HSE06 run on 4H-SiC [P63mc], Mn on C's site, site 2a at 0 0 0.19 finished: charge-state transition level (2+/1+) referenced to the VBM = 1.47 eV, charge-state transition level (2+/1+) under the CBM = 1.67 eV, charge-state transition level (1+/0) referenced to the VBM = 2.09 eV, donor ionization energy (1+/0) = 1.05 eV, acceptor ionization energy (0/1-) = 2.75 eV, charge-state transition level (0/1-) under the CBM = 0.39 eV
r2SCAN with HSE06 band edges run on Ga4SiO8 [C2/m], Si on the Ga site (SiGa), site 4i at 0.46 0 0.28 finished: charge-state transition level (1+/0) referenced to the VBM = 4.55 eV, donor ionization energy (1+/0) = 0.04 eV
DD-RSH-CAM run on CaGa2S4 [Fddd], Si on Ga's site, site 32h at 0.12 0.26 0.75 finished: charge-state transition level (1+/1-) referenced to the VBM = 3.76 eV, charge-state transition level (1+/1-) under the CBM = 0.93 eV
HSE06 run on w-aluminum nitride, Zr-N pair (Zr(Al)–N(i)) finished: charge-state transition level (2+/1+) referenced to the VBM = 0.74 eV, charge-state transition level (2+/1+) under the CBM = 4.86 eV, charge-state transition level (1+/0) referenced to the VBM = 1.89 eV, donor ionization energy (1+/0) = 3.71 eV, charge-state transition level (0/2-) referenced to the VBM = 4.36 eV, charge-state transition level (0/2-) under the CBM = 1.23 eV
HSE06 run on Bi3In5S12 [C2/m], In on Bi's site, site 4i at 0.45 0 0.29 (remark: further charges may be stable) finished: charge-state transition level (0/2-) referenced to the VBM = 1.69 eV, charge-state transition level (0/2-) under the CBM = 0.40 eV
r2SCAN with HSE06 band edges run on O3-NaRhO2, F incorporated on the O sublattice (FO) finished: charge-state transition level (1+/0) referenced to the VBM = 1.80 eV, donor ionization energy (1+/0) = 1.42 eV, acceptor ionization energy (0/1-) = 2.30 eV, charge-state transition level (0/1-) under the CBM = 0.92 eV
r2SCAN with HSE06 band edges run on Y3CuO6 [P-1], Cu on the Y site (CuY), site 2i at 0.39 0.47 0.73 (remark: further charges may be stable) finished: acceptor ionization energy (0/1-) = 2.07 eV, charge-state transition level (0/1-) under the CBM = 0.19 eV
HSE06 run on ScPSe3S [P-1], missing Se atom (VSe), site 2i at 0.12 0.54 0.79 (remark: further charges may be stable) finished: charge-state transition level (2+/1+) referenced to the VBM = 0.18 eV, charge-state transition level (2+/1+) under the CBM = 1.82 eV, charge-state transition level (1+/0) referenced to the VBM = 0.54 eV, donor ionization energy (1+/0) = 1.46 eV